First-principles data

We ran TM on Nb₄SnC₂P (space group P6̄m2) and found that its unit cell volume is 116.3 Å³ and its number of atoms in the cell is 8.
When Ge₅C₇ (space group Cm) is calculated with PET-OMat-S (machine-learned potential), the unit cell volume (24 atoms) is 306.5 Å³ and the volume per atom is 12.77 Å³.
When In2Al2BAs3P2 (space group Cm) is calculated with DFT (PBEsol), the unit cell volume (20 atoms) is 429.6 Å³ and the volume per atom is 21.48 Å³.
When ScSbSe₃ (space group P2₁/m) is calculated with rVV10, the unit cell volume (Z = 2) is 271.4 Å³.
When Ca₂SiO₄ (space group P2₁/m) is calculated with DFT (PBEsol), the unit cell volume (Z = 2) is 181.7 Å³.
When Cu₁₀Mn₂Sb₄S₁₃ (space group I4̄2m) is calculated with r2SCAN meta-GGA, the unit cell volume is 1122 Å³ and the number of formula units Z is 2.
We ran MACE-MPA-0+D3(BJ) (machine-learned potential) on Cd₂Zn₄S₂TeSe₃ (space group C2) and found that its unit cell volume (24 atoms) is 588.0 Å³.
When ordered AlP₀.₇₅As₀.₂₅ (space group Cm) is calculated with PET-OMat-S (machine-learned potential), the unit cell volume is 344.0 Å³, the number of atoms in the cell is 16 and the volume per atom is 21.50 Å³.
When ZnTe (space group F-43m) is calculated with DFT (PBEsol), the unit cell volume (8 atoms) is 223.4 Å³ and the volume per atom is 27.92 Å³.
When Ta₃N (space group R3̄c) is calculated with r2SCAN meta-GGA, the unit cell volume (hexagonal axes) is 352.3 Å³ and the number of atoms in the cell is 24.
When ordered Ta₀.₅Nb₀.₅C (space group Pmm2) is calculated with MACE-MPA-0 (machine-learned potential), the unit cell volume is 46.94 Å³, the number of atoms in the cell is 4 and the volume per atom is 11.73 Å³.
When Sr₂ZrPbO₆ (space group Pmm2) is calculated with DFT (PBEsol), the unit cell volume (10 atoms) is 146.8 Å³ and the volume per atom is 14.68 Å³.
We ran r2SCAN-L on CaZr₂Ni₂ (space group I4/mmm) and found that its unit cell volume (Z = 2) is 204.7 Å³.
We ran PET-MAD-S 1.6 (machine-learned potential) on InGaBP₃ (space group P6₃mc) and found that its unit cell volume (Z = 2) is 227.3 Å³.
When HfWN₂ (space group P6̄m2) is calculated with DFT (PBE), the unit cell volume (4 atoms) is 43.82 Å³.
We ran r2SCAN meta-GGA on Ti₃V₂N₅ (space group Immm) and found that its unit cell volume (20 atoms) is 183.6 Å³ and its volume per atom is 9.179 Å³.
We ran DFT (PBE) on Mg (space group Fm3̄m) and found that its unit cell volume is 92.35 Å³ and its number of atoms in the cell is 4.
We ran GFN1-xTB (tight binding) on Pd (space group I4/mmm) and found that its unit cell volume (2 atoms) is 31.63 Å³ and its volume per atom is 15.82 Å³.
When CaMn₂C₂ (space group Fddd) is calculated with r2SCAN meta-GGA, the unit cell volume (40 atoms) is 485.2 Å³.
We ran DFT (PBEsol) on L12 PdAu₃ and found that its unit cell volume (Z = 1) is 65.35 Å³ and its volume per atom is 16.34 Å³.
When Cu2CdSnTe4 (space group I-42m) is calculated with r2SCANh, the unit cell volume is 481.7 Å³, the number of atoms in the cell is 16 and the volume per atom is 30.10 Å³.
When Na2MgZnB2N4 (space group C222) is calculated with WC, the unit cell volume is 293.3 Å³, the number of atoms in the cell is 20 and the volume per atom is 14.66 Å³.
When Sr₂IrRhN₂ (space group Pmmm) is calculated with HSE06 hybrid DFT, the unit cell volume (6 atoms) is 110.9 Å³ and the volume per atom is 18.48 Å³.
When Ag2ClBr (space group Fmm2) is calculated with DFT (PBEsol), the unit cell volume is 955.8 Å³ and the number of atoms in the cell is 32.
We ran PET-OMat-S+D3(BJ) (machine-learned potential) on NaRuO₂ (space group R3̄m) and found that its unit cell volume (hexagonal axes) is 128.7 Å³ and its number of formula units Z is 3.
We ran r2SCAN meta-GGA on CaNb₄O₈ (space group Cm) and found that its unit cell volume is 960.2 Å³ and its number of formula units Z is 6.
We ran MACE-MPA-0+D3(BJ) (machine-learned potential) on InGaTe2 (space group R3m) and found that its unit cell volume (hexagonal axes, 12 atoms) is 389.1 Å³.
When Zn₂GeTe₄ (space group I4̄2m) is calculated with HSE06 hybrid DFT, the unit cell volume (Z = 2) is 438.9 Å³.
When Ta₂Al (space group P6₃/mmc) is calculated with PET-MAD-S 1.6 (machine-learned potential), the unit cell volume is 102.4 Å³ and the number of formula units Z is 2.
When CaAg₄MgO₄ (space group C222₁) is calculated with r2SCAN meta-GGA, the unit cell volume is 629.2 Å³ and the number of formula units Z is 4.
When BaCaGa₆SiGe (space group Amm2) is calculated with PET-OMat-S (machine-learned potential), the unit cell volume is 440.7 Å³ and the number of formula units Z is 2.
When NpHg₂Cd₂ (space group R3̄m) is calculated with r2SCAN meta-GGA, the unit cell volume (hexagonal axes, 15 atoms) is 365.9 Å³ and the volume per atom is 24.39 Å³.